Computed values

formula; symmetry; case; method; isomer shift (IS) at the Sn site relative to CaSnO3 or SnO2 [mm/s]; nuclear quadrupole splitting of Sn [mm/s]; main component Vzz of the EFG tensor at Sn [×10²¹ V/m²]; Sn quadrupolar asymmetry parameter ηQ
Pd9Sn2Y; #123; 119Sn Mössbauer effect; r2SCAN; 1.73; 0.07; -0.87; 0.00